SevenNet-0 (machine-learned potential) gives Ni2Zn2Ge in P-3m1 a volume of the conventional unit cell of 69.42 Å³ and a number of atoms in the cell of 5.
r²SCAN gives ordered Ga0.2In0.8N in No. 87 a volume of the conventional unit cell (20 atoms) of 241.3 Å³.
PBE+D3 gives uranium tetraboride in No. 127 a volume of the conventional unit cell (20 atoms) of 190.0 Å³.
GGA-PBEsol predicts that NbWVC3 in No. 38 has a volume of the conventional unit cell of 122.8 Å³ and a number of formula units Z of 2.
GGA-PBE predicts that Cd3Hg2SeTe4 in No. 119 (remark: doubtful: it relaxed to a cell whose proportions differ from the given one's by over 8%) has a volume of the conventional unit cell of 703.2 Å³ and a number of formula units Z of 2.
r2SCAN+U gives SrLaFeMoO6 in P-42c a volume of the conventional unit cell (Z = 2) of 249.6 Å³.
PET-OMAD-S (machine-learned potential) gives SrCdNi6O8 in Pm-3 a volume of the conventional unit cell (Z = 1) of 161.7 Å³.
GGA-PBE gives Al2PAs in No. 166 a volume of the conventional unit cell (hexagonal axes) of 209.2 Å³ and a number of formula units Z of 3.
HSE predicts that BaGaBi in No. 156 has a volume of the conventional unit cell of 101.9 Å³ and a number of atoms in the cell of 3.
r2SCAN+rVV10 gives BiCuS2 in No. 62 a volume of the conventional unit cell (Z = 4) of 345.3 Å³ and a volume per atom of 21.58 Å³.
HSEsol predicts that Rb2P2S6 in No. 71 has a volume of the conventional unit cell (Z = 2) of 549.6 Å³ and a volume per atom of 27.48 Å³.
vdW-DF-cx gives HfTa3C4 in Pm-3m a volume of the conventional unit cell of 90.45 Å³ and a number of atoms in the cell of 8.
r2SCAN+D3(BJ) gives SnGeSe4 in No. 15 a volume of the conventional unit cell of 589.9 Å³ and a number of formula units Z of 4.
r²SCAN gives Nb4NiSi in No. 97 a volume of the conventional unit cell (12 atoms) of 191.5 Å³ and a volume per atom of 15.96 Å³.
HSE predicts that MgGaO(BO3) in Pnma has a volume of the conventional unit cell (Z = 4) of 262.9 Å³.
r²SCAN gives LuAgAl in Pnma a volume of the conventional unit cell of 243.5 Å³ and a number of formula units Z of 4.
HSE gives silicon pyrophosphate in No. 176 a volume of the conventional unit cell (Z = 2) of 234.0 Å³.
GGA-PBEsol gives CaCd2O3 in No. 164 a volume of the conventional unit cell (6 atoms) of 78.75 Å³ and a volume per atom of 13.12 Å³.
GGA-PBEsol gives NbZn2 in No. 139 a volume of the conventional unit cell (Z = 2) of 88.97 Å³ and a volume per atom of 14.83 Å³.
MACE-MPA-0 (machine-learned potential) gives CrNi6Sn in P4/mmm a volume of the conventional unit cell of 96.10 Å³, a number of formula units Z of 1 and a volume per atom of 12.01 Å³.
AM05 gives Hg4TeSSe2 in No. 6 a volume of the conventional unit cell of 238.3 Å³ and a number of formula units Z of 1.
r2SCAN+rVV10 gives (NH4)3KCu2Cl8·4H2O in No. 81 a volume of the conventional unit cell of 437.8 Å³, a number of atoms in the cell of 38 and a volume per atom of 11.52 Å³.
r²SCAN predicts that Zr4Rh in No. 87 has a volume of the conventional unit cell of 207.5 Å³ and a number of formula units Z of 2.
PET-OMAD-S (machine-learned potential) predicts that ordered SnS0.5Se0.5 in No. 25 has a volume of the conventional unit cell (4 atoms) of 100.7 Å³.
HSE predicts that Ni3Pt4Cu in No. 123 (remark: doubtful) has a volume of the conventional unit cell of 108.7 Å³ and a number of formula units Z of 1.
r²SCAN gives GeSi4 in No. 44 a volume of the conventional unit cell of 411.4 Å³ and a number of formula units Z of 4.
GGA-PBEsol gives fluorite calcium fluoride a volume of the conventional unit cell of 159.7 Å³, a number of formula units Z of 4 and a volume per atom of 13.31 Å³.
GGA-PBEsol gives Rh2CoAl3 in No. 65 a volume of the conventional unit cell (Z = 2) of 152.0 Å³ and a volume per atom of 12.67 Å³.
r²SCAN gives Li5Ti3O8 in No. 166 a volume of the conventional unit cell (hexagonal axes) of 423.8 Å³ and a number of formula units Z of 3.
optB88-vdW predicts that RuAl2 in No. 70 has a volume of the conventional unit cell of 339.0 Å³ and a number of atoms in the cell of 24.
AM05 gives PtAuBiSn in No. 156 a volume of the conventional unit cell of 90.39 Å³, a number of formula units Z of 1 and a volume per atom of 22.60 Å³.
r²SCAN gives Ca2Ag2MnNi7 in No. 6 a volume of the conventional unit cell (Z = 1) of 171.9 Å³.